Calculated properties

We ran r2SCAN on TaNb3CN (space group Imm2) and found that its unit cell volume (12 atoms) is 167.1 Å³. We ran SCAN on SrTiO₃ (space group P4mm) and found that its unit cell volume is 59.76 Å³, its number of formula units Z is 1 and its volume per atom is 11.95 Å³. We ran r2SCAN on schreibersite (Fe₃P) and found that its unit cell volume (Z = 8) is 363.5 Å³. We ran PBE+D3(BJ) on AlB7N8 (space group Imm2) and found that its unit cell volume (32 atoms) is 310.6 Å³. We ran PBEsol on YZn₂Si (space group Amm2) and found that its unit cell volume is 277.9 Å³ and its number of formula units Z is 4. When InAl₄GaN₆ (space group Cm) is calculated with r2SCAN+D3(BJ), the unit cell volume (24 atoms) is 268.7 Å³ and the volume per atom is 11.20 Å³. When KNaTeF₆ (space group P312) is calculated with r2SCAN, the unit cell volume is 163.3 Å³ and the number of formula units Z is 1. When TaOI2Cl (space group C2/m) is calculated with r2SCAN+rVV10, the unit cell volume (Z = 4) is 566.0 Å³. We ran r2SCAN on Y₉Al₅S₂₁ (space group R3) and found that its unit cell volume (hexagonal axes, 210 atoms) is 4418 Å³. We ran PBEsol on CoNiIrSi6 (space group Imm2) and found that its unit cell volume (Z = 2) is 243.3 Å³. We ran HSE06 on Ca₃Sn₂PbSe₆ (space group C2/m) and found that its unit cell volume (24 atoms) is 652.9 Å³. We ran MACE-MPA-0 (machine-learned potential) on In₃As₂Sb (space group I4̄m2) and found that its unit cell volume (12 atoms) is 382.1 Å³ and its volume per atom is 31.84 Å³. We ran r2SCAN on AgLaZnIn₂ (space group I4mm) and found that its unit cell volume (Z = 2) is 235.1 Å³. We ran optPBE-vdW on SrMgAu₂Ga₂ (space group P3̄m1) and found that its unit cell volume (Z = 1) is 132.4 Å³. We ran PBEsol on ScAu₂Zn (space group Fm3̄m) and found that its unit cell volume (Z = 4) is 271.5 Å³ and its volume per atom is 16.97 Å³. We ran RPBE on IrPt₂Ni₂Si₄ (space group P3m1) and found that its unit cell volume (Z = 1) is 139.0 Å³. We ran vdW-DF-cx on SrCaNI (space group P3̄m1) and found that its unit cell volume (8 atoms) is 193.6 Å³. We ran PBEsol on LaSbP₂ (space group Cm) and found that its unit cell volume is 187.7 Å³ and its number of atoms in the cell is 8. When Pd2AuZn (space group Cmmm) is calculated with PBEsol, the unit cell volume is 117.6 Å³, the number of atoms in the cell is 8 and the volume per atom is 14.70 Å³. We ran r2SCAN on Ni₅InP (space group P4/mmm) and found that its unit cell volume is 84.91 Å³ and its number of atoms in the cell is 7. When Hf4Rh5Pt (space group C2/m) is calculated with r2SCAN, the unit cell volume (Z = 2) is 330.2 Å³ and the volume per atom is 16.51 Å³. We ran PET-OMat-S+D3(BJ) (machine-learned potential) on AgMn₂GaSe₄ (space group I4̄2m) (remark: not the ground state) and found that its unit cell volume is 391.7 Å³ and its number of atoms in the cell is 16. When Y₂Rh₃AuGe₄ (space group P4̄m2) is calculated with r2SCAN, the unit cell volume (10 atoms) is 180.4 Å³. When CoRuAl₂ (space group P4/mmm) is calculated with SevenNet-0 (machine-learned potential), the unit cell volume (Z = 1) is 50.73 Å³.